Computed values

| Compound | Symmetry | Functional | Cell volume V (Z = 4) [Å³] | Volume per atom [Å³] |
|---|---|---|---|---|
| diarsenic trisulfide | C2/m, no. 12 | SevenNet-l3i5+D3(BJ) (machine-learned potential) | 404.1 | 20.20 |